{"compound": "Sr₈Ga₃N₈", "space_group": "C2/m", "method": "r2SCAN meta-GGA", "avg. Bader charge (Sr) [e]": 1.43, "avg. Bader charge (Ga) [e]": 0.91, "avg. Bader charge (N) [e]": -1.77}
{"compound": "Ag2CuGeTe4", "space_group": "I-4", "method": "r2SCAN+rVV10", "avg. Bader charge (Ag) [e]": 0.12, "avg. Bader charge (Cu) [e]": 0.21, "avg. Bader charge (Ge) [e]": 0.42, "avg. Bader charge (Te) [e]": -0.22}